Task: estimate the r2SCAN meta-GGA result for Ti3Ru2Au (P4/mmm).
Answer: unit cell volume (6 atoms) 91.92 Å³

Task: estimate the r2SCAN meta-GGA result for K5RbF6 (C2/m).
Answer: conventional cell volume 465.8 Å³ and number of atoms in the cell 24

Task: estimate the DFT (PBEsol) result for Hg2Mo2Ni3Ir (I4mm).
Answer: cell volume V 229.3 Å³, number of formula units Z 2 and volume per atom 14.33 Å³

Task: estimate the r2SCAN meta-GGA result for NbNaSe2 (P-6m2).
Answer: unit cell volume 82.32 Å³ and number of formula units Z 1

Task: estimate the PET-OMat-S+D3(BJ) (machine-learned potential) result for 4H-silver(I) iodide.
Answer: cell volume V 249.4 Å³ and number of formula units Z 4

Q: What does r2SCAN meta-GGA give for anhydrite (CaSO4) (Cmcm)?
A: The conventional cell volume is 304.5 Å³ and the number of atoms in the cell is 24.

Q: What does DFT (PBEsol) give for Pd2AsTe (P-6m2)?
A: The unit cell volume (Z = 1) is 76.48 Å³ and the volume per atom is 19.12 Å³.

Task: estimate the DFT (PBEsol) result for Sn2Si5C (Cmm2).
Answer: volume of the conventional unit cell 323.3 Å³, number of formula units Z 2 and volume per atom 20.20 Å³

Q: What does AM05 give for MgY2Ag (Fm-3m)?
A: The unit cell volume is 394.7 Å³ and the number of atoms in the cell is 16.

Task: estimate the r2SCAN meta-GGA result for ZnY5Si2 (I4/mcm).
Answer: unit cell volume (Z = 4) 801.3 Å³

Task: estimate the DFT (PBEsol) result for B1 rubidium fluoride.
Answer: unit cell volume 176.5 Å³, number of formula units Z 4 and volume per atom 22.07 Å³

Q: What does r2SCAN+rVV10 give for Cs2HgGeTe4 (Fddd)?
A: The volume of the conventional unit cell (Z = 8) is 2678 Å³.

Q: What does r2SCAN meta-GGA give for CoLaH3 (Pm-3m)?
A: The unit-cell volume (Z = 1) is 50.05 Å³.

Task: estimate the BEEF-vdW result for B2Al2AsSb3 (Fmm2).
Answer: volume of the conventional unit cell (Z = 4) 729.1 Å³

Task: estimate the r2SCAN meta-GGA result for AgRhMg2 (Fm-3m).
Answer: volume of the conventional unit cell (16 atoms) 257.1 Å³ and volume per atom 16.07 Å³

Task: estimate the r2SCAN+U result for FeMgLiF6 (Pc).
Answer: cell volume V 200.7 Å³ and number of atoms in the cell 18